Within SevenNet-0 (machine-learned potential), ZrFe5O3 (P31m) is found to have a lowest optical phonon frequency at Γ (imaginary shown as negative) of 76.98 cm^-1.

rhombohedral C16H39NaO6Si3 (R3) was studied in r²SCAN+rVV10, where its band-gap shift per unit pressure equals 338 meV/GPa, its calculated bandgap volume deformation potential αV equals -2.78 eV, its calculated direct band gap deformation potential ∂Eg,dir/∂ln V equals -2.86 eV and its hydrostatic bulk modulus equals 8.2 GPa.

monoclinic LiAc3V2O9 (C2) was studied in r²SCAN+U, where its EFG Vzz (Li) equals -0.042 ×10²¹ V/m², its quadrupole asymmetry parameter for lithium equals 0.83, its abs(CQ) for Li equals 0.041 MHz, its highest Li NQR frequency equals 0.023 MHz, its EFG Vzz (V) equals 4.90 ×10²¹ V/m² and its quadrupole asymmetry parameter for vanadium equals 0.32.

monoclinic Ti4MoWAl6 (C2/m) (-0.8% uniaxial strain along [010]) was studied in r2SCAN (remark: without LO-TO splitting), where its ω_max(Γ) equals 363 cm^-1.